orthorhombic Mo₂Si₃C₅ (Imm2) was studied in GGA-PBEsol, where its unit cell volume (20 atoms) equals 226.5 Å³.
Within GGA-PBEsol, orthorhombic Ca₅Y₄Ge₁₀ (Cmmm) is found to have a unit cell volume of 865.3 Å³ and a number of formula units Z of 2.
rhombohedral Y₄SeTe₂ (R-3m) was studied in SG4, where its unit cell volume (hexagonal axes) equals 581.5 Å³ and its number of formula units Z equals 3.
Au3Cu (Pm-3m) was studied in EAM (force field), where its unit cell volume equals 62.84 Å³ and its number of formula units Z equals 1.
cubic Ca₃NF₃ (Pm-3m) was studied in vdW-DF3-opt2, where its unit cell volume (7 atoms) equals 108.9 Å³.
Mn2Ni9Sb (P4/mmm) was studied in SevenNet-0 (machine-learned potential), where its unit cell volume (12 atoms) equals 141.8 Å³ and its volume per atom equals 11.82 Å³.
Within GFN1-xTB (tight binding), orthorhombic ZrTi₄N₅ (Immm) is found to have a unit cell volume (20 atoms) of 186.8 Å³.
HgS (R3m) was studied in r²SCAN, where its unit cell volume (hexagonal axes) equals 785.2 Å³ and its number of atoms in the cell equals 30.